r²SCAN+rVV10 predicts that indium oxychloride (Pmmn) has a mean electron mass of 0.35 electron masses.

N12 gives Al5P2AsSb2 (R3m) (R3m ordering, 21% unlike pairs) a mean electron mass of 0.39 electron masses.

DFT-r2SCAN gives Cd2Os2O7 (Fd-3m) a mean electron mass of 0.80 electron masses.

DFT-r2SCAN gives glaserite-type K3TmV2O8 a mean electron mass of 1.90 electron masses.